DFT results

1. Lu4V3ReO14 (R-3m): r2SCAN+U formation energy -3.06 eV/atom